Simulation summary

When ordered In0.75Al0.25P (space group P-43m) is calculated with HSEsol, the volume of the unit cell (8 atoms) is 189.6 Å³.

We ran HSE06 on the Mg-Pd-Cd compound Mg4Pd3Cd (space group R-3m) and found that its unit cell volume (hexagonal axes) is 408.8 Å³ and its number of formula units Z is 3.